DFT results

Calculations on Na2SeS (P-6m2) with r2SCAN+rVV10 yield a volume of the conventional unit cell of 183.8 Å³ and a number of formula units Z of 2.
With GGA-PBEsol, we obtain for Rh$_3$PbBiS$_2$ (R$\bar{3}$m) a volume of the conventional unit cell (hexagonal axes) of 389.3 Å³, a number of formula units Z of 3 and a volume per atom of 18.54 Å³.
Calculations on HfTe2 (Fd-3m) with SevenNet-l3i5 (machine-learned potential) yield a volume of the conventional unit cell of 1528 Å³ and a number of atoms in the cell of 48.
Calculations on zinc-blende SiGe with GGA-PBEsol yield a volume of the conventional unit cell of 171.6 Å³, a number of formula units Z of 4 and a volume per atom of 21.45 Å³.
With MEAM (force field), we obtain for V (Im-3m) a volume of the conventional unit cell of 27.85 Å³ and a number of atoms in the cell of 2.
With r2SCAN+rVV10, we obtain for ZnGa$_2$SiSb$_4$ (I$\bar{4}$2m) a volume of the conventional unit cell of 444.2 Å³ and a number of formula units Z of 2.
With r2SCAN+D3(BJ), we obtain for β-acetonitrile (MeCN) a volume of the conventional unit cell of 228.1 Å³ and a number of formula units Z of 4.
Calculations on Fe2Pt3Ni3 (Pmmm) with PET-OMat-S (machine-learned potential) yield a volume of the conventional unit cell (8 atoms) of 100.7 Å³.
With HSE06 hybrid DFT, we obtain for Cu$_4$Al$_3$ (R3) a volume of the conventional unit cell (hexagonal axes, Z = 3) of 276.6 Å³.
Calculations on LaNi$_8$Si$_3$ (C2/c) with r2SCAN meta-GGA yield a volume of the conventional unit cell of 595.7 Å³ and a number of atoms in the cell of 48.
With rigid-ion Morse (force field), we obtain for Mg$_5$ZnO$_6$ (P$\bar{3}$m1) a volume of the conventional unit cell of 113.4 Å³, a number of atoms in the cell of 12 and a volume per atom of 9.447 Å³.
With r2SCAN+rVV10, we obtain for GeBrF7 (Amm2) a volume of the conventional unit cell (Z = 2) of 277.2 Å³.